Crystal, Symmetry, measured, Functional, Result
SnAg2RaS4, I222, -, r2SCAN+rVV10, energy above hull 0.0 meV/atom; cohesive energy 3.88 eV/atom; density 5.57 g/cm³; formation energy with spin-orbit coupling -0.906 eV/atom
Sn2P2S6, C2/m, "Sn2P2S6 (monoclinic, first modification): density = 3.55 g/cm³ (X-ray density)", r2SCAN+rVV10, energy above hull 76 meV/atom; cohesive energy 3.60 eV/atom; density 3.21 g/cm³; formation energy with spin-orbit coupling -0.348 eV/atom
W2BiLiO8, P2/c, -, DFT (r2SCAN), energy above hull 0.0 meV/atom; cohesive energy 5.72 eV/atom; density 7.74 g/cm³; formation energy with spin-orbit coupling -2.117 eV/atom
Li2Sn(OH)6·2H2O, P21/c, -, DFT (r2SCAN), energy above hull 0.0 meV/atom; cohesive energy 3.86 eV/atom; density 2.61 g/cm³; formation energy with spin-orbit coupling -1.358 eV/atom
Ca5AgCl12, C2/m, -, r2SCAN+rVV10, energy above hull 47 meV/atom; cohesive energy 4.06 eV/atom; density 2.52 g/cm³
Bi2K8Po, Immm, -, r2SCAN+rVV10, energy above hull 2 meV/atom; cohesive energy 2.01 eV/atom; density 3.43 g/cm³; formation energy with spin-orbit coupling -0.632 eV/atom
ThMnBr, P-3m1, -, r2SCAN+rVV10, energy above hull 29 meV/atom; cohesive energy 4.58 eV/atom; density 7.34 g/cm³; formation energy with spin-orbit coupling -0.820 eV/atom
FeCo2GeO6, R3, -, r2SCAN+U, energy above hull 41 meV/atom; density 5.92 g/cm³
C8H18N2NiP2S2, P21/c, -, r2SCAN+rVV10, energy above hull 127 meV/atom; cohesive energy 4.14 eV/atom; density 1.58 g/cm³
Ba5B4TeO14, P4/mnc, -, DFT (r2SCAN), energy above hull 0.0 meV/atom; cohesive energy 5.95 eV/atom; density 5.22 g/cm³; formation energy with spin-orbit coupling -2.743 eV/atom
InMgSr4, C2/c, -, DFT (r2SCAN), energy above hull 87 meV/atom; cohesive energy 2.05 eV/atom; density 3.03 g/cm³
CdRbSbF6, P3, -, DFT (r2SCAN), energy above hull 94 meV/atom; cohesive energy 3.63 eV/atom; density 4.71 g/cm³; formation energy with spin-orbit coupling -2.557 eV/atom
dolomite-type BaSnB2O6, -, -, DFT (r2SCAN), energy above hull 0.0 meV/atom; cohesive energy 6.08 eV/atom; density 4.80 g/cm³; formation energy with spin-orbit coupling -2.607 eV/atom
Ca6As2PN, P21/c, -, r2SCAN+rVV10, energy above hull 58 meV/atom; cohesive energy 4.06 eV/atom; density 2.93 g/cm³
InOF, P41212, InOF (Fddd): density = 6.6 g/cm³, DFT (r2SCAN), energy above hull 54 meV/atom; cohesive energy 4.29 eV/atom; density 6.06 g/cm³
RhThSb, F-43m, -, r2SCAN+rVV10, energy above hull 0.0 meV/atom; cohesive energy 6.15 eV/atom; density 10.18 g/cm³; formation energy with spin-orbit coupling -1.160 eV/atom